[r²SCAN] intermetallic LaY5Ag6 (Cmmm, no. 65): E_above_hull = 9 meV atom⁻¹, atomization energy per atom = 3.78 eV per atom, Fermi-level density of states = 0.62 per eV per atom, bare linear specific-heat coefficient γb = 17.4 mJ/(mol K²), density = 6.95 g/cm3
[r²SCAN] Ti6ZnC4 (Cmcm): E_above_hull = 29 meV atom⁻¹, atomization energy per atom = 6.28 eV per atom, Fermi-level density of states = 0.35 per eV per atom, bare linear specific-heat coefficient γb = 9.0 mJ/(mol K²), density = 5.08 g/cm3
[PBEsol+DMFT] intermetallic VPt3Zn2 (P4/mmm, no. 123): Sommerfeld coefficient γ = 9.144 mJ/(mol K²)
[r²SCAN] intermetallic Ti2Fe4Ga3 (P-3m1, no. 164): E_above_hull = 101 meV atom⁻¹, atomization energy per atom = 4.26 eV per atom, Fermi-level density of states = 0.51 per eV per atom, bare linear specific-heat coefficient γb = 10.71 mJ/(mol K²), density = 7.43 g/cm3
[PBEsol+DMFT] Ti4FeAl2O (titanium iron aluminum oxide) (P-3m1, no. 164): Sommerfeld coefficient γ = 18.456 mJ/(mol K²)
[r²SCAN] intermetallic V4Fe5Zn (P4/mmm, no. 123): E_above_hull = 89 meV atom⁻¹, atomization energy per atom = 4.38 eV per atom, Fermi-level density of states = 0.84 per eV per atom, bare linear specific-heat coefficient γb = 19.8 mJ/(mol K²), density = 7.25 g/cm3
[r²SCAN] AgIn (C2/m): E_above_hull = 51 meV atom⁻¹, atomization energy per atom = 2.64 eV per atom, Fermi-level density of states = 0.29 per eV per atom, bare linear specific-heat coefficient γb = 1.36 mJ/(mol K²), density = 8.86 g/cm3
[r²SCAN] Ir2AuBe3 (P4/mmm): E_above_hull = 0.0 meV atom⁻¹, atomization energy per atom = 5.36 eV per atom, Fermi-level density of states = 0.17 per eV per atom, bare linear specific-heat coefficient γb = 2.46 mJ/(mol K²), density = 14.69 g/cm3, DFT+SOC formation energy = -0.511 eV per atom
[r²SCAN] intermetallic Sr3Pd2Pt2Ga4 (P-3m1, no. 164): E_above_hull = 118 meV atom⁻¹, atomization energy per atom = 4.03 eV per atom, Fermi-level density of states = 0.51 per eV per atom, bare linear specific-heat coefficient γb = 13.2 mJ/(mol K²), density = 7.36 g/cm3, DFT+SOC formation energy = -0.718 eV per atom
[r²SCAN+rVV10] non-crystalline zinc indium silicon oxide (Zn0.52In0.33Si0.15O1.315) (remark: a learned potential made the glass): vibrational entropy at 300 K = 2.60 k_B per atom, zero-point vibrational energy (ZPVE) = 66.9 meV atom⁻¹
[r²SCAN] AmBa2Cu2NbO8 (P4/mmm, no. 123): E_above_hull = 11 meV atom⁻¹, atomization energy per atom = 5.62 eV per atom, Fermi-level density of states = 0.14 per eV per atom, bare linear specific-heat coefficient γb = 4.5 mJ/(mol K²), density = 7.69 g/cm3, DFT+SOC formation energy = -2.536 eV per atom
[r²SCAN] La3Ga3Si (lanthanum gallium silicide) (Imm2, no. 44): E_above_hull = 25 meV atom⁻¹, atomization energy per atom = 4.34 eV per atom, Fermi-level density of states = 0.63 per eV per atom, bare linear specific-heat coefficient γb = 10.36 mJ/(mol K²), density = 6.01 g/cm3
[PBEsol+DMFT] FeNiP (iron nickel phosphide) (P-62m, no. 189), +5.4% shear, axes [11-20] and [0001]: Sommerfeld coefficient γ = 33.66 mJ/(mol K²)
[PBEsol+DMFT] Mo (Ibam, no. 72): Sommerfeld coefficient γ = 3.109 mJ/(mol K²); vs experiment: Mo (Im-3m): Sommerfeld coefficient = 1.84 mJ/(mol K²)
[PET-MAD, harmonic, on a structure that the potential relaxed and DFT didn't] CdBe2O3 (cadmium beryllium oxide) (Pca21, no. 29): edge ratio ν_high/ν_low of the lowest-lying vibrational band gap predicted by an ML potential (1 for a gapless spectrum) = 1, zero-point vibrational energy (ZPVE) from a machine-learning interatomic potential = 90.0 meV atom⁻¹, harmonic lattice entropy at 298 K from ML force field phonons = 84.0 J/(mol K)
[r²SCAN] intermetallic Rh2Ir (P-3m1, no. 164): E_above_hull = 9 meV atom⁻¹, atomization energy per atom = 6.02 eV per atom, Fermi-level density of states = 1.05 per eV per atom, bare linear specific-heat coefficient γb = 7.44 mJ/(mol K²), density = 15.87 g/cm3, DFT+SOC formation energy = -0.024 eV per atom